{"compound": "Y2Ta4In3C3", "space_group": "C2/c", "method": "DFT (r2SCAN)", "plasma energy ħω_p [eV]": 2.29, "√⟨v_F²⟩ [×10⁵ m/s]": 3.01, "product of resistivity and mean free path [×10⁻¹⁶ Ω m²]": 30.1, "min. plasma freq. [eV]": 1.64, "ω_p,max [eV]": 2.72, "resistivity–mean free path product along the best axis [×10⁻¹⁶ Ω m²]": 22.0}
{"compound": "MgTiCo2", "space_group": "P4/mmm", "method": "DFT (r2SCAN)", "plasma energy ħω_p [eV]": 3.75, "√⟨v_F²⟩ [×10⁵ m/s]": 5.34, "product of resistivity and mean free path [×10⁻¹⁶ Ω m²]": 19.3, "min. plasma freq. [eV]": 2.19, "ω_p,max [eV]": 4.32, "resistivity–mean free path product along the best axis [×10⁻¹⁶ Ω m²]": 14.8}
{"compound": "NbWTe4", "space_group": "Cm", "method": "r2SCAN+rVV10", "plasma energy ħω_p [eV]": 2.43, "√⟨v_F²⟩ [×10⁵ m/s]": 3.95, "product of resistivity and mean free path [×10⁻¹⁶ Ω m²]": 35.2, "min. plasma freq. [eV]": 1.39, "ω_p,max [eV]": 3.32, "resistivity–mean free path product along the best axis [×10⁻¹⁶ Ω m²]": 21.2}
{"compound": "SrNbV2O8", "space_group": "P-3m1", "method": "r2SCAN+U", "plasma energy ħω_p [eV]": 1.45, "√⟨v_F²⟩ [×10⁵ m/s]": 2.85, "product of resistivity and mean free path [×10⁻¹⁶ Ω m²]": 69.4, "min. plasma freq. [eV]": 0.30, "ω_p,max [eV]": 1.76, "resistivity–mean free path product along the best axis [×10⁻¹⁶ Ω m²]": 46.8}
{"compound": "ScPd2Ag", "space_group": "P4/mmm", "method": "DFT (r2SCAN)", "plasma energy ħω_p [eV]": 2.63, "√⟨v_F²⟩ [×10⁵ m/s]": 4.77, "product of resistivity and mean free path [×10⁻¹⁶ Ω m²]": 43.2, "min. plasma freq. [eV]": 2.39, "ω_p,max [eV]": 2.75, "resistivity–mean free path product along the best axis [×10⁻¹⁶ Ω m²]": 41.1}
{"compound": "Ti4Nb2In2C", "space_group": "I4/mmm", "method": "DFT (r2SCAN)", "plasma energy ħω_p [eV]": 2.78, "√⟨v_F²⟩ [×10⁵ m/s]": 2.82, "product of resistivity and mean free path [×10⁻¹⁶ Ω m²]": 18.9, "min. plasma freq. [eV]": 2.33, "ω_p,max [eV]": 2.98, "resistivity–mean free path product along the best axis [×10⁻¹⁶ Ω m²]": 16.7}
{"compound": "La4Co2Rh", "space_group": "I-42d", "method": "DFT (r2SCAN)", "plasma energy ħω_p [eV]": 1.93, "√⟨v_F²⟩ [×10⁵ m/s]": 1.90, "product of resistivity and mean free path [×10⁻¹⁶ Ω m²]": 28.5, "min. plasma freq. [eV]": 1.92, "ω_p,max [eV]": 1.93, "resistivity–mean free path product along the best axis [×10⁻¹⁶ Ω m²]": 27.7}
{"compound": "PtIn4", "space_group": "P4/mmm", "method": "DFT (r2SCAN)", "plasma energy ħω_p [eV]": 6.88, "√⟨v_F²⟩ [×10⁵ m/s]": 10.3, "product of resistivity and mean free path [×10⁻¹⁶ Ω m²]": 11.3, "min. plasma freq. [eV]": 6.75, "ω_p,max [eV]": 7.12, "resistivity–mean free path product along the best axis [×10⁻¹⁶ Ω m²]": 10.8}
{"compound": "Sc2RuSi2", "space_group": "P4/mbm", "method": "DFT (r2SCAN)", "plasma energy ħω_p [eV]": 3.47, "√⟨v_F²⟩ [×10⁵ m/s]": 4.12, "product of resistivity and mean free path [×10⁻¹⁶ Ω m²]": 17.6, "min. plasma freq. [eV]": 2.55, "ω_p,max [eV]": 4.81, "resistivity–mean free path product along the best axis [×10⁻¹⁶ Ω m²]": 10.1}
{"compound": "IrSn", "space_group": "P6/mmm", "method": "DFT (r2SCAN)", "plasma energy ħω_p [eV]": 5.67, "√⟨v_F²⟩ [×10⁵ m/s]": 9.69, "product of resistivity and mean free path [×10⁻¹⁶ Ω m²]": 15.3, "min. plasma freq. [eV]": 2.58, "ω_p,max [eV]": 9.11, "resistivity–mean free path product along the best axis [×10⁻¹⁶ Ω m²]": 6.21}
{"compound": "Y5NS5", "space_group": "C2/m", "method": "DFT (r2SCAN)", "plasma energy ħω_p [eV]": 3.76, "√⟨v_F²⟩ [×10⁵ m/s]": 6.61, "product of resistivity and mean free path [×10⁻¹⁶ Ω m²]": 23.8, "min. plasma freq. [eV]": 3.29, "ω_p,max [eV]": 4.21, "resistivity–mean free path product along the best axis [×10⁻¹⁶ Ω m²]": 19.8}
{"compound": "NaPtIn5", "space_group": "P4/mmm", "method": "DFT (r2SCAN)", "plasma energy ħω_p [eV]": 6.01, "√⟨v_F²⟩ [×10⁵ m/s]": 9.39, "product of resistivity and mean free path [×10⁻¹⁶ Ω m²]": 13.8, "min. plasma freq. [eV]": 5.92, "ω_p,max [eV]": 6.05, "resistivity–mean free path product along the best axis [×10⁻¹⁶ Ω m²]": 13.5}
{"compound": "BaAg2BiSb", "space_group": "P4/nmm", "method": "r2SCAN+rVV10", "plasma energy ħω_p [eV]": 4.18, "√⟨v_F²⟩ [×10⁵ m/s]": 8.43, "product of resistivity and mean free path [×10⁻¹⁶ Ω m²]": 25.4, "min. plasma freq. [eV]": 1.34, "ω_p,max [eV]": 5.03, "resistivity–mean free path product along the best axis [×10⁻¹⁶ Ω m²]": 17.8}
{"compound": "Sr2PdGaN", "space_group": "P2_1/m", "method": "DFT (r2SCAN)", "plasma energy ħω_p [eV]": 2.71, "√⟨v_F²⟩ [×10⁵ m/s]": 4.82, "product of resistivity and mean free path [×10⁻¹⁶ Ω m²]": 35.4, "min. plasma freq. [eV]": 1.65, "ω_p,max [eV]": 4.06, "resistivity–mean free path product along the best axis [×10⁻¹⁶ Ω m²]": 18.4}
{"compound": "HfFeIr", "space_group": "Imma", "method": "DFT (r2SCAN)", "plasma energy ħω_p [eV]": 3.82, "√⟨v_F²⟩ [×10⁵ m/s]": 3.80, "product of resistivity and mean free path [×10⁻¹⁶ Ω m²]": 13.5, "min. plasma freq. [eV]": 3.18, "ω_p,max [eV]": 4.19, "resistivity–mean free path product along the best axis [×10⁻¹⁶ Ω m²]": 11.7}
{"compound": "ordered Hf0.5Ti0.5P", "space_group": "P6_3mc", "method": "DFT (r2SCAN)", "plasma energy ħω_p [eV]": 2.90, "√⟨v_F²⟩ [×10⁵ m/s]": 3.96, "product of resistivity and mean free path [×10⁻¹⁶ Ω m²]": 25.0, "min. plasma freq. [eV]": 2.14, "ω_p,max [eV]": 3.22, "resistivity–mean free path product along the best axis [×10⁻¹⁶ Ω m²]": 21.4}
{"compound": "TlNiAtO6", "space_group": "P312", "method": "r2SCAN+U", "plasma energy ħω_p [eV]": 1.23, "√⟨v_F²⟩ [×10⁵ m/s]": 2.33, "product of resistivity and mean free path [×10⁻¹⁶ Ω m²]": 111, "min. plasma freq. [eV]": 1.20, "ω_p,max [eV]": 1.27, "resistivity–mean free path product along the best axis [×10⁻¹⁶ Ω m²]": 106}
{"compound": "CeCuGe", "space_group": "P6_3/mmc", "method": "DFT (r2SCAN)", "plasma energy ħω_p [eV]": 1.47, "√⟨v_F²⟩ [×10⁵ m/s]": 3.02, "product of resistivity and mean free path [×10⁻¹⁶ Ω m²]": 84.5, "min. plasma freq. [eV]": 0.73, "ω_p,max [eV]": 1.73, "resistivity–mean free path product along the best axis [×10⁻¹⁶ Ω m²]": 64.3}
{"compound": "MnCu5Ga2", "space_group": "P4/mmm", "method": "DFT (r2SCAN)", "plasma energy ħω_p [eV]": 5.48, "√⟨v_F²⟩ [×10⁵ m/s]": 7.81, "product of resistivity and mean free path [×10⁻¹⁶ Ω m²]": 13.6, "min. plasma freq. [eV]": 3.63, "ω_p,max [eV]": 6.20, "resistivity–mean free path product along the best axis [×10⁻¹⁶ Ω m²]": 10.9}
{"compound": "Ir2AgSn4", "space_group": "R-3m", "method": "DFT (r2SCAN)", "plasma energy ħω_p [eV]": 5.37, "√⟨v_F²⟩ [×10⁵ m/s]": 7.66, "product of resistivity and mean free path [×10⁻¹⁶ Ω m²]": 13.6, "min. plasma freq. [eV]": 2.91, "ω_p,max [eV]": 6.25, "resistivity–mean free path product along the best axis [×10⁻¹⁶ Ω m²]": 10.2}
{"compound": "Rh2ZrSi", "space_group": "Cmcm", "method": "DFT (r2SCAN)", "plasma energy ħω_p [eV]": 3.68, "√⟨v_F²⟩ [×10⁵ m/s]": 3.83, "product of resistivity and mean free path [×10⁻¹⁶ Ω m²]": 15.5, "min. plasma freq. [eV]": 2.82, "ω_p,max [eV]": 4.74, "resistivity–mean free path product along the best axis [×10⁻¹⁶ Ω m²]": 10.1}
{"compound": "SrY3Pt8", "space_group": "P3m1", "method": "DFT (r2SCAN)", "plasma energy ħω_p [eV]": 2.85, "√⟨v_F²⟩ [×10⁵ m/s]": 3.32, "product of resistivity and mean free path [×10⁻¹⁶ Ω m²]": 21.7, "min. plasma freq. [eV]": 2.74, "ω_p,max [eV]": 3.06, "resistivity–mean free path product along the best axis [×10⁻¹⁶ Ω m²]": 19.1}
{"compound": "Ca2Cu2Zn15", "space_group": "R-3m", "method": "DFT (r2SCAN)", "plasma energy ħω_p [eV]": 4.92, "√⟨v_F²⟩ [×10⁵ m/s]": 6.97, "product of resistivity and mean free path [×10⁻¹⁶ Ω m²]": 15.3, "min. plasma freq. [eV]": 4.52, "ω_p,max [eV]": 5.64, "resistivity–mean free path product along the best axis [×10⁻¹⁶ Ω m²]": 12.2}
{"compound": "Fe3Co", "space_group": "Cmmm", "method": "DFT (r2SCAN)", "plasma energy ħω_p [eV]": 6.15, "√⟨v_F²⟩ [×10⁵ m/s]": 6.63, "product of resistivity and mean free path [×10⁻¹⁶ Ω m²]": 10.4, "min. plasma freq. [eV]": 6.00, "ω_p,max [eV]": 6.25, "resistivity–mean free path product along the best axis [×10⁻¹⁶ Ω m²]": 9.64}